crystal, symmetry, method, result
Ni1 W4, "Fmmm, no. 69", PBEsol, unit cell volume 294.0 Å³; number of atoms in the cell 20
Ge1 S1 Se1, "P3m1, no. 156", PBE+D3(BJ), cell volume V (Z = 1) 62.26 Å³; volume per atom 20.75 Å³
Cd15 Ge8 P32 Pt1 Si8, "P4̄, no. 81", r2SCANh, unit cell volume (64 atoms) 1377 Å³; volume per atom 21.52 Å³
In3PAsSb, P3m1, PBEsol+D3(BJ), unit cell volume (6 atoms) 169.0 Å³; volume per atom 28.17 Å³
Cl2 H2 O2 Pb1 Sr1, "Cm, no. 8", PBEsol+D3(BJ), cell volume V 259.6 Å³; number of atoms in the cell 16
Ag4 Nb1 Sc2 Ta1, "Pmm2, no. 25", r²SCAN, unit cell volume 146.4 Å³; number of formula units Z 1
La3Al, Pm-3m, r²SCAN, volume of the unit cell 123.8 Å³; number of atoms in the cell 4
Cu1 Ge3 Sr1, "I4mm, no. 107", r2SCAN+rVV10, cell volume V (Z = 2) 196.7 Å³